DFT results

r²SCAN predicts that Ca6Ni2Ag (Immm) has an interstitial electron count per f.u. of 0.86.
r²SCAN predicts that the (011) facet of Ti5C4N (Immm) (terminated by a half layer of N over Ti) has an isotropic part of the surface stress tensor (positive for tension) of 0.8 N/m.
r²SCAN predicts that CsLiMnSe2 (I-4m2) has an antiferromagnetic transition temperature of 158 K, a MFA critical temperature Tc of 377 K, a Weiss temperature θW of -361 K, a magnon bandwidth W of 42 meV, a maximum spin-wave velocity of 18 km/s and a velocity of the slowest spin waves of 0.84 km/s.
GGA-PBEsol predicts that Hf2ZrIrAu2Al3 (Amm2) has a density of electronic states g(E) within roughly 0.2 eV on either side of the Fermi level of 0.525 states/eV per atom, a Hill-averaged shear modulus GH of 73.58 GPa, a Young's modulus E in the Hill approximation of 191.3 GPa, a Poisson's ratio (Hill) of 0.300, a longitudinal wave velocity of the polycrystalline aggregate of 4.694 km/s and a polycrystalline transverse sound velocity of 2.510 km/s.
r²SCAN gives Er4NiGa12 (Im-3m) a 450 nm reflectance of 65 %, a 550 nm reflectance of 66 %, a 633 nm reflectance of 64 % and a 650 nm reflectance of 64 %.
r²SCAN+rVV10 predicts that K4CdP2 (R-3m) has a C11 of 32.9 GPa, a C12 of 11.5 GPa, a C13 of 8.8 GPa, a C33 of 44.5 GPa, a C44 of 5.5 GPa and a C14 of -1.6 GPa.
r²SCAN predicts that Al2CO (R-3m) has a lowest q = 0 optical phonon frequency ν_opt (minus sign if imaginary) of 156.3 1/cm, an average lattice thermal conductivity at 300 K of 15.19 W/m·K, a 300 K lattice thermal conductivity (LTC) transverse to the c axis of 15.79 W/m·K, a κL,c(300 K) of 14.01 W/m·K and a κl,avg (300 K, no isotope scattering) of 15.21 W/m·K.
HSE06+SOC predicts that InxGa1−xAs (x = 0.5)/In0.25Al0.75As0.375P0.625, pseudomorphic on In0.25Ga0.75As(001) has a VBO (In0.5Ga0.5As relative to In0.25Al0.75As0.375P0.625) of 0.640 eV, a calculated energy gap of In0.5Ga0.5As of 0.731 eV and a calculated energy gap of In0.25Al0.75As0.375P0.625 of 1.808 eV.